Crystal; Space group; Method; Result
Ti4SnC2Te; P-6m2, No. 187; r²SCAN; "C 2p electron count per atom (filled states) 3.4; occupied C 2p band center relative to the Fermi level -3.62 eV; Te 5s electron count per atom (filled states) 1.7; occupied Te 5s band center relative to the Fermi level -12.84 eV; Te 5p electron count per atom (filled states) 4.4; occupied Te 5p band center relative to the Fermi level -4.62 eV"
Ca2NiRhO6; C2/m; HSE06; computed Eg^dir 1.01 eV
La3PdAg2In3; P-62m, No. 189; r²SCAN; "spectral extent of optical hyperbolicity 0.00 eV; interband ε2 averaged over 800–2500 nm 33"
NiPd14Ga; Amm2, No. 38; r2SCAN + SOC; "orbital moment per Ni atom (M ∥ c) 0.066 μB; Ni orbital magnetic moment (spin quantization axis along b) 0.071 μB"